K2MnSe2 (space group Ibam), temperature: 300, mass of: K, mass: 133.0 by Boltzmann equation in r²SCAN, with K's mass set to 133 (remark: without scattering by spins) -> b-direction κph at 300 K from the Peierls–Boltzmann equation at the r²SCAN level, with one element assigned a different atomic mass 0.59 W/m-K, c-axis lattice thermal conductivity at 300 K from the Boltzmann transport equation in r2SCAN with the atomic mass of one element altered 1.34 W/m-K